Calculated properties

Calculations on NiRhO4 (P2/m) with r2SCAN yield a density of 6.55 g/cm³, an energy above competing phases of 49 meV/atom, a cohesive energy of 4.45 eV/atom and a states at Fermi level of 0.08 per eV per atom. With PBE, we obtain for double perovskite Sr2YBiO6 a density of 6.20 g/cm³, an energy above competing phases of -48 meV/atom and a cohesive energy of 5.29 eV/atom. With r2SCAN+rVV10, we obtain for PrThSbTe (#216) a density of 8.92 g/cm³ and an energy above competing phases of 158 meV/atom. With r2SCAN, we obtain for TaNiAl (#62) a density of 10.43 g/cm³, an energy above competing phases of 138 meV/atom, a cohesive energy of 5.74 eV/atom and a states at Fermi level of 0.27 per eV per atom. With r2SCAN, we obtain for In2AsP3O12 (#173) a density of 4.10 g/cm³, an energy above competing phases of -20 meV/atom and a cohesive energy of 5.03 eV/atom. With r2SCAN+rVV10, we obtain for PbAcN (#12) a density of 9.88 g/cm³, an energy above competing phases of 100 meV/atom, a cohesive energy of 4.71 eV/atom and a states at Fermi level of 0.22 per eV per atom. With r2SCAN, we obtain for Gd3InN (#221) a density of 8.60 g/cm³, an energy above competing phases of -76 meV/atom, a cohesive energy of 4.93 eV/atom and a states at Fermi level of 0.31 per eV per atom. With PBE, we obtain for NbO(PO4) (P4/nmm) a density of 3.82 g/cm³, an energy above competing phases of 25 meV/atom and a cohesive energy of 6.19 eV/atom. Calculations on NaLi2YP2 (P-3m1) with r2SCAN yield a density of 2.95 g/cm³, an energy above competing phases of 10 meV/atom and a cohesive energy of 3.60 eV/atom. With r2SCAN, we obtain for SrPt2Ge2 (#139) a density of 10.23 g/cm³, a cohesive energy of 4.98 eV/atom and a states at Fermi level of 0.37 per eV per atom. Calculations on TmCoIn5 (#123) with PBE yield a density of 8.51 g/cm³, an energy above competing phases of 1 meV/atom and a states at Fermi level of 0.39 per eV per atom. Calculations on SrPd2Cu3 (#191) with PBEsol yield a density of 8.31 g/cm³ and a states at Fermi level of 0.32 per eV per atom. Calculations on SrIn5Sn2 (I4/mmm) with PBEsol yield a density of 6.99 g/cm³ and a states at Fermi level of 0.52 per eV per atom. With r2SCAN+rVV10, we obtain for Rb4BeP2 (#12) a density of 3.06 g/cm³ and a cohesive energy of 2.48 eV/atom. With PBE, we obtain for K4LiBO4 (#23) a density of 2.62 g/cm³, an energy above competing phases of 132 meV/atom and a cohesive energy of 4.02 eV/atom. With r2SCAN, we obtain for Ca2BN2I (#166) a density of 3.38 g/cm³, an energy above competing phases of 16 meV/atom and a cohesive energy of 5.02 eV/atom.